Computed values

Task: estimate the r2SCAN+U result for LiCrV2O7 (C2).
Answer: spin splitting between the valence band edges 1.22 eV and spin splitting between the conduction band edges 0.23 eV

Task: estimate the r2SCAN result for the (10-10) surface of Ni3InSn2 (P6/mmm) (treated as non-magnetic).
Answer: surface energy per unit area 1.23 J/m²

Q: What does r2SCAN give for Co3Ni2Pt (C2/m)?
A: The maximum on-site magnetic moment is 2.01 μB, the magnitude of the spin polarization at the Fermi level is 58 % and the energy of the lowest non-ferromagnetic order relative to the ferromagnetic state is 15.1 meV per magnetic atom.

Task: estimate the r2SCAN result for bismuth tungsten oxide (Aea2).
Answer: electron effective mass along c 0.76 m0, effective electron mass in the a direction 2.3 m0 and electron effective mass along the b axis 24 m0

Task: estimate the BEEF-vdW result for the W_Cu defect (4-fold site) in Cu4O3 (I41/amd) (substitution level 1/16).
Answer: DOS within ~0.4 eV of E_F 0.412 states/eV per atom, spin polarisation near the Fermi level -11.35 %, M_tot per cell 2.573 μB and maximum atom-resolved spin moment 0.463 μB

Task: estimate the r2SCAN result for FeTeSe (Pmn21).
Answer: D(E_F) with spin-orbit interaction 0.30 per eV per atom

Q: What does r2SCAN give for Mg4Cu3Ag (P4/mmm)?
A: The density of states at the Fermi level is 0.29 per eV per atom.

Q: What does r2SCAN give for CrFeAlB2 (Amm2)?
A: The C11 is 428 GPa, the C12 is 96.7 GPa, the C13 is 114 GPa, the C22 is 497 GPa, the C23 is 129 GPa and the C33 is 374 GPa.

Q: What does r2SCAN+rVV10 give for K3Ca2PaTe6 (C2/m)?
A: The n(K 3p) per atom summed over filled states is 6.0, the occupied K 3p band centre relative to the VBM is -13.28 eV, the n(Pa 6d) per atom summed over filled states is 2.8, the n(Pa 5f) per atom summed over filled states is 1.7, the occupied Pa 5f band centre relative to the VBM is -0.54 eV and the n(Te 5s) per atom summed over filled states is 1.8.

Task: estimate the r2SCAN+rVV10 with HSE06 band edges result for Im-3m Nb(100) on P63/mmc InGaO3(10-12) (remark: this method failed a lab check: a barrier's change between two metals on one substrate).
Answer: Φ_Bn -0.233 eV and Φ_Bp 3.53 eV

Task: estimate the r2SCAN result for HfBe2 (P6/mmm).
Answer: distance between nearest beryllium atoms 2.18 Å and NN Hf–Be separation 2.70 Å

Q: What does r2SCAN give for Ca2LaNi4Ga2 (C2/m)?
A: The modulus of rigidity is 28.5 GPa, the Young's modulus is 75.9 GPa, the Poisson ratio (ν) is 0.33, the density is 5.86 g cm⁻³, the bulk modulus (K) is 73.7 GPa and the universal elastic anisotropy (A_U) is 1.1.

Q: What does r2SCAN+rVV10 give for P63/mmc Ta2AlC(0001) on P21 HfZrO4(001) [ferroelectric hafnia (100)]?
A: The shortest film–substrate distance is 2.11 Å.

Q: What does r2SCAN+U, scaled to measurement give for Ca5Ga6O14 (Cmc21)?
A: The Mn²⁺ emission energy (r2SCAN+U) is 1.94 eV.

Task: estimate the HSE06+D3 result for an isolated sheet of ordered MoSe1.5Te0.5 (P2/m) (N = 2 layers).
Answer: cleavage energy 0.36 J/m²

Task: estimate the PBEsol result for SrZnCdF6 (P312) ((0001)-plane biaxial strain: +2%, cell clamped out of plane).
Answer: lowest optical phonon frequency at Γ (imaginary shown as negative) 74.56 1/cm, average ε_∞ 2.329, polarization-averaged long-wavelength refractive index 1.526 and optical birefringence (extraordinary minus ordinary) -0.053